Simulation summary

B33 ZrPd | r2SCAN | volume of the unit cell 152.3 Å³ | number of atoms in the cell 8
BiPO$_{4}$ (bismuth phosphate) (Cmcm) | MACE-MPA-0 (machine-learned potential) | volume of the unit cell 332.2 Å³ | number of formula units Z 4 | volume per atom 13.84 Å³
rubidium sodium mercury fluoride RbNaHgF$_{6}$ (P312) | PBEsol | volume of the unit cell 174.9 Å³ | number of atoms in the cell 9
aluminum tin oxide Al$_{2}$Sn$_{2}$O$_{5}$ (I4/mmm) | r2SCAN+rVV10 | volume of the unit cell 254.3 Å³ | number of atoms in the cell 18
GeSi$_{2}$ (I4$_{1}$/amd) | r2SCAN | volume of the unit cell (12 atoms) 251.0 Å³
Ca$_{2}$SF$_{2}$ (P$\bar{3}$m1) | PBEsol | volume of the unit cell 84.73 Å³ | number of atoms in the cell 5
C6H8N2O2 (P21/c) | r2SCAN+D3(BJ) | volume of the unit cell (Z = 2) 303.6 Å³
In$_{5}$PAs$_{3}$Sb (Cm) | GFN1-xTB (tight binding) | volume of the unit cell 577.4 Å³ | number of formula units Z 2 | volume per atom 28.87 Å³
calcium nickel silicide CaNiSi$_{2}$ (C2/m) | PBEsol | volume of the unit cell (Z = 2) 136.1 Å³ | volume per atom 17.01 Å³
TaWNb$_{2}$Si$_{4}$P$_{4}$ (I4mm) | SG4 | volume of the unit cell 348.7 Å³ | number of atoms in the cell 24
ScInCl4Br2 (C2) | PET-OMAD-S+D3(BJ) (machine-learned potential) | volume of the unit cell (16 atoms) 415.2 Å³
In$_{2}$NSb (R3m) | PBE+D3 | volume of the unit cell (hexagonal axes) 294.6 Å³ | number of atoms in the cell 12 | volume per atom 24.55 Å³